{"formula": "CaAg2F12", "sg": "P-4m2", "xc": "HSE06", "calculated band gap [eV]": 2.91}